DFT results

Crystal	Symmetry	Method	Remark	Result
cubic Sm$_{3}$AlC	Pm$\bar{3}$m, cubic	r²SCAN+SOC	The undoped crystal's own electrons and holes change the coefficient by 10 μV/K or more up to 10²⁰ per cm³ at 300 K, up to 10²¹ at 600 K and up to 10²¹ at 900 K, and the second set's often at heavier doping and lower temperature too. Those values hang on the overlap, and on giving electrons and holes the same relaxation time. r2SCAN can close a real gap	S$_{undoped}$(300 K) 11 uV/K; S$_{undoped}$(600 K) 16 uV/K; S$_{undoped}$(900 K) 16 uV/K
monoclinic Ga$_{3}$AsTeSe$_{2}$	Cm, monoclinic	r²SCAN+SOC	The undoped crystal's own electrons and holes change the coefficient by 10 μV/K or more up to 10¹⁸ per cm³ at 600 K and up to 10¹⁹ at 900 K, and the second set's often at heavier doping and lower temperature too. Those values, of which some even have their sign reversed, hang on the gap, and on giving electrons and holes the same relaxation time. r2SCAN usually makes a gap too narrow. HSE06 gives these bands a gap of 0.85 eV	thermopower S (undoped, best-conducting direction, 600 K) -74 uV/K; thermopower S (undoped, best-conducting direction, 900 K) -66 uV/K; thermopower S at 300 K (undoped, direction of second-highest electrical conductivity) -554 uV/K; thermopower S at 600 K (undoped, direction of second-highest electrical conductivity) -316 uV/K; thermopower S at 900 K (undoped, direction of second-highest electrical conductivity) -243 uV/K
tetragonal Ba$_{2}$S$_{3}$	I4$_{1}$md, tetragonal	r²SCAN+SOC	-	undoped thermopower at 900 K with ∇T along a -478 uV/K
keutschite (AgCu$_{2}$AsS$_{4}$)	-	HSE06+SOC	-	undoped thermopower at 600 K with ∇T along a -245 uV/K; undoped thermopower at 900 K with ∇T along a -74 uV/K; intrinsic S$_{cc}$(900 K) 82 uV/K
BaTe2	Pnma	r²SCAN+SOC	The undoped crystal's own electrons and holes change the coefficient by 10 μV/K or more up to 10¹⁸ per cm³ at 600 K and up to 10¹⁹ at 900 K, and the second set's often at heavier doping and lower temperature too. Those values, of which some even have their sign reversed, hang on the gap, and on giving electrons and holes the same relaxation time. r2SCAN usually makes a gap too narrow. HSE06 gives these bands a gap of 0.76 eV	undoped thermopower at 300 K with ∇T along a -62 uV/K; undoped thermopower at 600 K with ∇T along a 40 uV/K; undoped thermopower at 900 K with ∇T along a 58 uV/K; intrinsic b-axis thermopower at 300 K -431 uV/K; intrinsic b-axis thermopower at 600 K -300 uV/K; intrinsic b-axis thermopower at 900 K -239 uV/K
Al2SbP	I-42d	HSE06+SOC	-	undoped thermopower at 900 K with ∇T along a -441 uV/K; intrinsic S$_{cc}$(900 K) -86 uV/K
Ca3BiAs	Pmmn	r²SCAN+SOC	The undoped crystal's own electrons and holes change the coefficient by 10 μV/K or more up to 10¹⁹ per cm³ at 900 K, and the second set's often at heavier doping and lower temperature too. Those values, of which some even have their sign reversed, hang on the gap, and on giving electrons and holes the same relaxation time. r2SCAN usually makes a gap too narrow. HSE06 gives these bands a gap of 0.90 eV	undoped thermopower at 600 K with ∇T along a -53 uV/K; undoped thermopower at 900 K with ∇T along a -54 uV/K; intrinsic b-axis thermopower at 600 K 502 uV/K; intrinsic b-axis thermopower at 900 K 342 uV/K; intrinsic S$_{cc}$(600 K) -878 uV/K; intrinsic S$_{cc}$(900 K) -650 uV/K
tetragonal AgCd$_{2}$AlTe$_{4}$	I$\bar{4}$2m, tetragonal	r²SCAN+SOC	-	undoped thermopower at 900 K with ∇T along a -490 uV/K; intrinsic S$_{cc}$(900 K) -457 uV/K